{"compound": "AuCrS4", "space_group": "P2/m", "method": "r2SCAN shifted to the HSE06 gap", "real part of the refractive index at 589 nm with the electric field 30° off the a axis": 3.35, "refractive index n for 589 nm light polarised at 29° to the c axis": 3.98, "real part of the refractive index for E ∥ b at 589 nm": 4.21}
{"compound": "monoclinic BaAs2P", "space_group": "C2/m", "method": "r2SCAN+rVV10 and r2SCAN", "average LO phonon energy [meV]": 16}